Calculated properties

Compound, Space group, Theory, Result
rhombohedral ZrTaCN, R3m, LAK, "unit cell volume (hexagonal axes, 12 atoms) 143.4 Å³"
cubic MnMo₂O₄, Fd3̄m, r2SCAN+U+rVV10, unit cell volume 697.2 Å³; number of formula units Z 8
TiCu2Zn, Fm-3m, PBEsol, conventional cell volume 206.5 Å³; number of formula units Z 4
orthorhombic Pb₂ScAlSe₅, Cmc2₁, r2SCAN+rVV10, unit cell volume (Z = 4) 920.2 Å³
trigonal Cu₂PbSnS₅, P3m1, vdW-DF-cx, unit cell volume 172.9 Å³; number of atoms in the cell 9; volume per atom 19.21 Å³
tetragonal Zr₂Ge, I4/mcm, r2SCAN+SOC, volume of the conventional unit cell (Z = 4) 240.4 Å³
cubic Ir₄Mg₃In₅, P4̄3m, PBEsol, unit-cell volume (12 atoms) 246.1 Å³; volume per atom 20.51 Å³
tetragonal Th₈In, I4/mmm, r²SCAN, cell volume (18 atoms) 572.0 Å³
monoclinic Sr₃CaTi₄O₁₂, C2, r²SCAN, cell volume V 470.4 Å³; number of atoms in the cell 40
rhombohedral Cd₃Hg₄STe₆, R3m, Stillinger-Weber (force field), unit cell volume (hexagonal axes) 1361 Å³; number of formula units Z 3
La4RuN, C2/m, r2SCAN+rVV10, cell volume V 349.3 Å³; number of formula units Z 2; volume per atom 29.11 Å³
monoclinic ScBiO₄, P2/c, SevenNet-l3i5+D3(BJ) (machine-learned potential), unit cell volume (12 atoms) 153.5 Å³